wurtzite BeS
functional: r2SCAN
highest Γ-point phonon frequency of the simulation cell: 609.5 cm^-1

SiO2 (space group I-42d)
functional: r2SCAN+D3(BJ)-ATM
highest Γ-point phonon frequency of the simulation cell: 1122 cm^-1

Cd3SbBr2Cl (space group Pm)
functional: HSE06
highest Γ-point phonon frequency of the simulation cell: 234.4 cm^-1
mixing energy relative to Cd₃SbBr₃ and Cd₃SbCl₃ in the Pm structure: -2.008 meV per atom

GdInO₃ (space group P3m1), 1:1 superlattice
functional: SevenNet-l3i5 (machine-learned potential)
highest Γ-point phonon frequency of the simulation cell: 487.1 cm^-1

SrAgO2 (space group C2/m)
functional: r2SCAN
highest Γ-point phonon frequency of the simulation cell: 515.3 cm^-1

In₃GaNP₂As (space group Pm)
functional: PET-OMAD-S (machine-learned potential)
highest Γ-point phonon frequency of the simulation cell: 524.2 cm^-1
mixing energy relative to In₄NP₂As and Ga₄NP₂As in the Pmm2 structure: -0.529 meV per atom

ordered Ba₀.₅Ca₁.₅Ag (space group P4mm)
functional: PET-OMAD-S (machine-learned potential)
highest Γ-point phonon frequency of the simulation cell: 175.0 cm^-1

PbCu2O3 (space group P2/m)
functional: PBEsol
highest Γ-point phonon frequency of the simulation cell: 581.9 cm^-1

Pt4Au (space group C2/m)
functional: PET-OMat-S (machine-learned potential)
highest Γ-point phonon frequency of the simulation cell: 177.5 cm^-1

WSiO₄ (space group Pmmm), Pmm2 atomic arrangement with 50% mixed pairs
functional: CHGNet 0.3.0 (machine-learned potential)
highest Γ-point phonon frequency of the simulation cell: 821.0 cm^-1

NiO (space group Cmcm)
functional: r2SCAN
highest Γ-point phonon frequency of the simulation cell: 528.2 cm^-1
highest spin magnetic moment among all atomic sites: 1.610 μB
measured: NiO (Fm-3m): ordered moment = 1.8 μB (for Ni, neutron diffraction)

BeCu₂SnSe₂S₂ (space group C2)
functional: HSE06
highest Γ-point phonon frequency of the simulation cell: 506.2 cm^-1
mixing energy relative to BeCu₂SnSe₄ and BeCu₂SnS₄ in the I4̄ structure: 8.014 meV per atom

CSbO3 (space group R-3m)
functional: rVV10
highest Γ-point phonon frequency of the simulation cell: 1415 cm^-1

CuAgGa4As2Te4 (space group C222)
functional: WC
highest Γ-point phonon frequency of the simulation cell: 246.1 cm^-1
mixing energy relative to CuGa₂AsTe₂ and AgGa₂AsTe₂ in the I4̄m2 structure: 4.774 meV per atom

gamma-H₄NBr (space group P4/nmm)
functional: HSE06+D3
highest Γ-point phonon frequency of the simulation cell: 3298 cm^-1

Cs₂Ag₂HfSeS₃ (space group P1)
functional: r2SCAN
highest Γ-point phonon frequency of the simulation cell: 362.4 cm^-1
mixing energy relative to Cs₂Ag₂HfSe₄ and Cs₂Ag₂HfS₄ in the C222 structure: 0.635 meV per atom

Ba₃TaNbO₈ (space group R3m)
functional: PBEsol
highest Γ-point phonon frequency of the simulation cell: 867.0 cm^-1

HfSc3Ta4Ga4 (space group I4mm)
functional: PET-OMat-S (machine-learned potential)
highest Γ-point phonon frequency of the simulation cell: 226.5 cm^-1
mixing energy relative to ScTaGa and HfTaGa in the P4/nmm structure: 1.766 meV per atom

Ti₂PdPt (space group C2/m)
functional: PET-OMAD-S (machine-learned potential)
highest Γ-point phonon frequency of the simulation cell: 267.9 cm^-1
mixing energy relative to TiPt and TiPd in the Pmma structure: -7.932 meV per atom

ordered Ge₀.₂₅Si₀.₇₅ (space group C2/m)
functional: GFN1-xTB (tight binding)
highest Γ-point phonon frequency of the simulation cell: 442.4 cm^-1

InSnBr₃ (space group C2/m)
functional: HSE06
highest Γ-point phonon frequency of the simulation cell: 174.1 cm^-1

Cd3Hg3Se2Te4 (space group C222)
functional: r2SCAN
highest Γ-point phonon frequency of the simulation cell: 170.6 cm^-1
mixing energy relative to Hg₃SeTe₂ and Cd₃SeTe₂ in the I4̄m2 structure: 4.502 meV per atom

cubic KCdF₃ (space group Pm3̄m)
functional: PBEsol
highest Γ-point phonon frequency of the simulation cell: 513.8 cm^-1

CsTlNiSe2 (space group Imm2)
functional: MACE-MPA-0+D3(BJ) (machine-learned potential)
highest Γ-point phonon frequency of the simulation cell: 278.3 cm^-1